Simulation summary

At the PET-OMat-S (machine-learned potential) level, Li2CuMoWO8 in P1 shows a unit-cell volume (13 atoms) of 145.6 Å³ and a volume per atom of 11.20 Å³.
According to PBE, SnO2 in C2/c has a unit cell volume of 406.4 Å³ and a number of formula units Z of 8.
At the PBE level, VF2Cl in P4/mmm shows a unit cell volume (Z = 1) of 72.26 Å³.
According to PBEsol, GaIn2N3 in P3m1 has a unit-cell volume (Z = 1) of 84.72 Å³.
At the vdW-DF3-opt1 level, MgYCuZn in F-43m shows a conventional cell volume (16 atoms) of 291.6 Å³.
According to PET-OMat-S (machine-learned potential), Mn3FeNi12 in P4/mmm has a cell volume V of 179.2 Å³ and a number of atoms in the cell of 16.
According to PBEsol, CaC2-type barium dioxide has a volume of the conventional unit cell of 96.17 Å³ and a number of atoms in the cell of 6.
According to LDA, C4H10Se in P1 has a unit-cell volume of 246.8 Å³, a number of atoms in the cell of 30 and a volume per atom of 8.228 Å³.
According to r²SCAN, diindium trioxide in R-3 has a cell volume (hexagonal axes) of 403.8 Å³ and a number of formula units Z of 6.
According to r²SCAN, Sn5C in P3m1 has a unit cell volume (Z = 1) of 172.4 Å³.
At the PBE level, tantalum monoarsenide in I4_1md shows a cell volume of 142.5 Å³ and a number of formula units Z of 4.
According to PBEsol, Ba10SrLa in I4/mmm has a unit-cell volume of 1310 Å³ and a number of atoms in the cell of 24.
According to HSE06, Al4P3As in R-3m has a unit-cell volume (hexagonal axes) of 395.4 Å³ and a number of atoms in the cell of 24.
At the r2SCAN+rVV10 level, Rb2Na2SI2 in I4/mmm shows a unit cell volume of 524.4 Å³, a number of formula units Z of 2 and a volume per atom of 37.46 Å³.
At the HSE06 level, K2BiScTe4 in P2/m shows a unit cell volume of 279.0 Å³ and a number of formula units Z of 1.
According to HSE06, V5Mo3 in Cmmm has a unit-cell volume of 222.2 Å³ and a number of atoms in the cell of 16.
At the PBEsol level, Au2HgSiS3Se in Cm shows a conventional cell volume of 355.1 Å³ and a number of atoms in the cell of 16.
At the PET-OMat-S (machine-learned potential) level, InAlPAs in R3m shows a cell volume V (hexagonal axes) of 298.9 Å³ and a number of atoms in the cell of 12.
According to r2SCAN+U, Li4Fe3F12 in R-3 has a volume of the conventional unit cell (hexagonal axes, Z = 3) of 586.0 Å³ and a volume per atom of 10.28 Å³.
According to r²SCAN, HfVF6 in Fm-3m has a volume of the conventional unit cell of 536.1 Å³ and a number of formula units Z of 4.
At the PET-OMat-S (machine-learned potential) level, IrCo4Al5 in P4/mmm shows a unit cell volume of 120.6 Å³ and a number of formula units Z of 1.
At the r2SCAN+U level, LiVRe2O6 in R3 shows a unit cell volume (hexagonal axes, Z = 3) of 309.6 Å³.
At the r²SCAN level, Sc2Ga2S in R-3m shows a cell volume (hexagonal axes) of 303.0 Å³ and a number of atoms in the cell of 15.
According to r2SCAN+rVV10, NaGaBrCl3 in Cm has a conventional cell volume of 324.4 Å³ and a number of atoms in the cell of 12.
At the rigid-ion Morse (force field) level, CoZn3O4 in Pm shows a cell volume (Z = 1) of 93.70 Å³ and a volume per atom of 11.71 Å³.
According to r²SCAN, MgEr2 in I4/mmm (remark: doubtful) has a conventional cell volume (Z = 2) of 172.5 Å³.
At the r²SCAN level, Sr4AuGa in P4/mmm shows a volume of the conventional unit cell (6 atoms) of 221.3 Å³.
At the RPBE level, B2 LuIr shows a unit cell volume of 38.86 Å³, a number of atoms in the cell of 2 and a volume per atom of 19.43 Å³.
At the r2SCAN+U+rVV10 level, Rb3CoBr5 in Pnma shows a unit cell volume of 1233 Å³ and a number of atoms in the cell of 36.
According to r2SCAN+rVV10, Bi3SbTe2Se4 in R3m has a cell volume V (hexagonal axes) of 912.3 Å³ and a number of formula units Z of 3.
At the PBE level, Cs4Fe4O7Cl2 in P-3 shows a cell volume of 416.7 Å³ and a number of atoms in the cell of 17.
According to r2SCAN+rVV10, antiperovskite Ba3SnO has a volume of the conventional unit cell (5 atoms) of 160.7 Å³.